Ti2AuAgAl2 [P-6m2] was studied in DFT (PBEsol), where its cell volume (6 atoms) equals 96.25 Å³ and its volume per atom equals 16.04 Å³.

Within DFT (r2SCAN), Cu6SnO8 [Fm-3m, no. 225] is found to have a conventional cell volume (Z = 4) of 764.4 Å³.

LaWN2 [P4/mmm, no. 123] was studied in DFT (r2SCAN), where its unit cell volume equals 57.72 Å³ and its number of atoms in the cell equals 4.

Ac2NiVO6 [C2/m, no. 12] was studied in r²SCAN+U, where its cell volume V (Z = 2) equals 248.4 Å³.

Within DFT-LDA, zircon-type thorium orthosilicate is found to have a volume of the conventional unit cell (24 atoms) of 313.5 Å³.

Within DFT (r2SCAN), Mg3Ir2RhIn3 [P-62m, no. 189] is found to have a volume of the conventional unit cell (9 atoms) of 157.1 Å³.

In2AlGa5Sb2As6 [Fmm2, no. 42] was studied in DFT (r2SCAN), where its unit cell volume equals 1644 Å³ and its number of atoms in the cell equals 64.

Within vdW-DF3-opt2, SrScAs [P4/nmm, no. 129] is found to have a unit-cell volume (Z = 2) of 166.8 Å³ and a volume per atom of 27.79 Å³.

ErNi3Al9 [R32, no. 155] was studied in DFT (r2SCAN), where its cell volume V (hexagonal axes, Z = 6) equals 1230 Å³.

Within DFT (r2SCAN), Ba3Sc2F12 [P4/mbm, no. 127] is found to have a cell volume of 502.2 Å³ and a number of formula units Z of 2.

LiCuVO4 [Imma] was studied in r²SCAN0, where its cell volume equals 278.9 Å³ and its number of atoms in the cell equals 28.

Li5CuBi2 [P-4m2, no. 115] was studied in DFT (r2SCAN), where its cell volume (8 atoms) equals 143.7 Å³ and its volume per atom equals 17.96 Å³.

Within DFT (PBE), Ca2PH [Fd-3m, no. 227] is found to have a unit cell volume (64 atoms) of 1491 Å³ and a volume per atom of 23.30 Å³.

Within hybrid DFT (HSE06), Bi2ZrO4F2 [Aea2, no. 41] is found to have a volume of the unit cell of 563.8 Å³ and a number of formula units Z of 4.

niobium mononitride [Fm-3m, no. 225] was studied in DFT (PBE), where its cell volume V (Z = 4) equals 86.29 Å³ and its volume per atom equals 10.79 Å³.

ZrSnO3 [P21/c, no. 14] was studied in hybrid DFT (HSE06), where its unit-cell volume (Z = 4) equals 319.2 Å³ and its volume per atom equals 15.96 Å³.

La2Pt2BiSb [P-4m2] was studied in MACE-MPA-0+D3(BJ) (machine-learned potential), where its unit cell volume (6 atoms) equals 157.4 Å³.

KBiSn2O6 [P4mm] was studied in DFT (PBEsol), where its cell volume V (10 atoms) equals 137.1 Å³.

Within r²SCAN+rVV10, MnV4Te4 [Cm, no. 8] is found to have a unit cell volume of 397.1 Å³ and a number of atoms in the cell of 18.

lithium aluminum disulfide [P3m1, no. 156] was studied in DFT (r2SCAN), where its cell volume equals 68.92 Å³, its number of atoms in the cell equals 4 and its volume per atom equals 17.23 Å³.

Within DFT (PBE), BaSrTiSnO6 [I-4, no. 82] is found to have a volume of the conventional unit cell (Z = 2) of 269.4 Å³.

Within DFT (r2SCAN), Be2PtS3 [P42/mmc] is found to have a unit cell volume (Z = 2) of 190.2 Å³.

Within DFT (PBE), NaSbN2 [R-3m] is found to have a volume of the unit cell (hexagonal axes) of 160.2 Å³, a number of formula units Z of 3 and a volume per atom of 13.35 Å³.

Within optB86b-vdW, ZrTe4 [P21/m, no. 11] is found to have a cell volume (10 atoms) of 328.9 Å³.